Calculated properties

hafnium platinum bismuth antimonide Hf3Pt4Bi2Sb2 in I-42m, #121 / HSE06 + spin-orbit coupling / intrinsic conductivity per unit relaxation time (σ/τ) at T = 600 K: 0.0058 ×10¹⁸ per Ω m s / intrinsic conductivity per unit relaxation time (σ/τ) at T = 900 K: 0.11 ×10¹⁸ per Ω m s
RuIn3 intermetallic in P42/mnm, #136 / r²SCAN + spin-orbit coupling (remark: The undoped crystal's own electrons and holes change the coefficient by 10 μV/K or more up to 10¹⁹ per cm³ at 600 K and up to 10²⁰ at 900 K, and the second set's often at heavier doping and lower temperature too. Those values hang on the gap, and on giving electrons and holes the same relaxation time. HSE06 gives these bands a gap of 0.56 eV) / intrinsic conductivity per unit relaxation time (σ/τ) at T = 300 K: 0.0020 ×10¹⁸ per Ω m s / intrinsic conductivity per unit relaxation time (σ/τ) at T = 600 K: 0.27 ×10¹⁸ per Ω m s / intrinsic conductivity per unit relaxation time (σ/τ) at T = 900 K: 1.6 ×10¹⁸ per Ω m s